{"compound": "Ba3AgIn3", "space_group": "C2/m", "method": "r²SCAN", "number of 5p electrons per barium atom in filled states": 6.0, "occupied Ba 5p band centre relative to EF [eV]": -14.08, "number of 4d electrons per silver atom in filled states": 9.8, "occupied Ag 4d band centre relative to EF [eV]": -4.62, "number of 5s electrons per indium atom in filled states": 1.5, "occupied In 5s band centre relative to EF [eV]": -5.19}
{"compound": "In5Bi", "space_group": "C2/m", "method": "r²SCAN", "number of 6p electrons per bismuth atom in filled states": 3.0, "occupied Bi 6p band centre relative to EF [eV]": -2.77}
{"compound": "monoclinic K4Ti4OBr12", "space_group": "C2/m, #12", "method": "HSE06", "computed Eg (direct) [eV]": 1.97}
{"compound": "monoclinic GaAl3P3Sb", "space_group": "Cm, #8", "method": "PET-OMat-S (machine-learned potential)", "remark": "without LO-TO splitting", "highest Γ-point phonon frequency [cm-1]": 410}